{"compound": "wurtzite ZnSe", "space_group": "P63mc", "method": "WC", "conventional cell volume (Z = 2) [Å³]": 91.93}
{"compound": "Na3GeTe3", "space_group": "P21/c", "method": "r²SCANh", "cell volume [Å³]": 895.4, "number of formula units Z": 4}
{"compound": "Ba3ZrTi2O9", "space_group": "Pmm2", "method": "rigid-ion Morse (force field)", "remark": "doubtful", "volume of the conventional unit cell (15 atoms) [Å³]": 203.0}
{"compound": "Ta2CuAl5", "space_group": "P4/mmm", "method": "r²SCAN+D3(BJ)", "cell volume V [Å³]": 121.7, "number of atoms in the cell": 8}
{"compound": "PbCoF4", "space_group": "C2/m", "method": "GGA-PBEsol", "unit cell volume (Z = 2) [Å³]": 179.5}
{"compound": "TiAu2", "space_group": "I4/mmm", "method": "GGA-PBEsol", "remark": "doubtful: it relaxed to a cell whose proportions differ from the given one's by over 8%", "cell volume (6 atoms) [Å³]": 98.67, "volume per atom [Å³]": 16.45}
{"compound": "Pd2Pt2Be3", "space_group": "I4/mmm", "method": "r²SCAN", "unit cell volume [Å³]": 165.3, "number of atoms in the cell": 14}
{"compound": "Cs2O", "space_group": "Pnnm", "method": "PBEsol+D3", "remark": "doubtful: it relaxed to a cell whose proportions differ from the given one's by over 8%", "cell volume V [Å³]": 176.3, "number of formula units Z": 2}
{"compound": "B1 CaS", "method": "PBE+D4", "volume of the conventional unit cell [Å³]": 181.5, "number of atoms in the cell": 8}
{"compound": "Rb2TiSiO5", "space_group": "C2/m", "method": "r²SCAN", "volume of the conventional unit cell [Å³]": 700.9, "number of formula units Z": 4, "volume per atom [Å³]": 19.47}
{"compound": "Ba3NiO4", "space_group": "R-3c", "method": "r²SCAN+rVV10", "cell volume V (hexagonal axes, Z = 6) [Å³]": 870.8}
{"compound": "CaAl2O4", "space_group": "Cmcm", "method": "r²SCAN", "unit-cell volume (Z = 4) [Å³]": 265.7}
{"compound": "ZnInNO", "space_group": "Pmc21", "method": "HISS+SOC", "volume of the conventional unit cell (Z = 2) [Å³]": 107.4}
{"compound": "Ba2BiBr", "space_group": "R-3m", "method": "SevenNet-l3i5 (machine-learned potential)", "cell volume V (hexagonal axes) [Å³]": 508.5, "number of formula units Z": 3}
{"compound": "As2Se3", "space_group": "C2/m", "method": "CHGNet 0.3.0+D3(BJ) (machine-learned potential)", "remark": "doubtful: it relaxed to a cell whose proportions differ from the given one's by over 8%", "unit cell volume [Å³]": 455.7, "number of atoms in the cell": 20}
{"compound": "Mg2Nb2Sc", "space_group": "I4/mmm", "method": "GGA-PBEsol", "conventional cell volume (Z = 2) [Å³]": 195.1}